Compound & Method & Remark & Result \\
\hline
Li(100) deposited on RuO2(110) & r2SCAN+rVV10 & - & work of separation 3.43 J m⁻²; shortest nearest-neighbour distance across the interface 1.80 Å; contact potential difference Φ(film) − Φ(substrate) -2.45 eV \\
Fm-3m Cu(111) on Fm-3m NaBr(100), fit 2 & r2SCAN+rVV10 & this method failed a lab check: work of separation & work of separation 0.428 J m⁻² \\
P-3m1 SiTe2(01-11) on Pm-3m Sr3SnO(110) & r2SCAN+rVV10 & - & work of separation 1.13 J m⁻²; shortest nearest-neighbour distance across the interface 2.97 Å; contact potential difference Φ(film) − Φ(substrate) 2.94 eV \\
ZnGeO3(0001) deposited on tetragonal HfO2(001) & r2SCAN+rVV10 & - & work of separation 0.800 J m⁻²; shortest nearest-neighbour distance across the interface 1.99 Å; dipole potential step across the interface -0.150 eV \\
TaTe2(20-1) deposited on PbSe(110) & r2SCAN+rVV10 & this method failed a lab check: work of separation & work of separation 0.33 J m⁻² \\
Ba2Nb5O9(001) deposited on TbHg(100) & r2SCAN+rVV10 & - & work of separation 2.76 J m⁻²; shortest nearest-neighbour distance across the interface 2.35 Å; contact potential difference Φ(film) − Φ(substrate) -0.42 eV \\
MgTi2O5(001) deposited on Ga2Te5(100) & r2SCAN+rVV10 & - & work of separation 0.26 J m⁻²; shortest nearest-neighbour distance across the interface 2.96 Å; dipole potential step across the interface -0.06 eV \\
In(110) deposited on NaI(100) & r2SCAN+rVV10 & this method failed a lab check: work of separation & work of separation 0.242 J m⁻² \\
In(101) on a KCl(001) (rock salt type) substrate & r2SCAN+rVV10 & this method failed a lab check: a work of adhesion's change between two substrates & work of separation 0.25 J m⁻²; work of adhesion (limited to the metal's work of cohesion) 0.25 J m⁻²; wetting angle θ 121 degrees \\
P21/c Ba3As14(011) on P63mc CdSe(10-10) & r2SCAN+rVV10 & - & work of separation 0.32 J m⁻²; shortest nearest-neighbour distance across the interface 2.59 Å; dipole potential step across the interface -0.31 eV \\
P63/mmc Er(0001) on Fm-3m LaMg3(111) & r2SCAN+rVV10 & - & work of separation 2.04 J m⁻²; shortest nearest-neighbour distance across the interface 2.99 Å; contact potential difference Φ(film) − Φ(substrate) -0.296 eV \\
TiGe2(111) deposited on TiSi(210) & r2SCAN+rVV10 & - & work of separation 2.43 J m⁻²; shortest nearest-neighbour distance across the interface 2.47 Å; contact potential difference Φ(film) − Φ(substrate) -0.0293 eV \\